r²SCAN run on orthorhombic Ca2Rh5Ga4 in Fmmm, orthorhombic finished: resistivity–mean free path product along the worst axis = 34.0 ×10⁻¹⁶ Ω m²
r²SCAN run on WRu3 in I4/mmm finished: bulk modulus K = 332 GPa
N12-SX run on RbTlI2 in R-3m, (10-10) surface, 8.7 Å film (remark: doubtful: it includes the strain energy of another functional's geometry) finished: E_surf = 0.2 J/m²
r2SCAN+U run on monoclinic Tl2UCl6 in C2/m, monoclinic finished: electron DOS mass m_de = 15 m_0, N_c at 300 K = 1.4e+21 cm⁻³, energy separation to the next conduction band of the same spin = 0.00 eV, E_CBM(opposite spin) − E_CBM = 0.88 eV, hole mass = 13 m_0, hole DOS effective mass = 7.3 m_0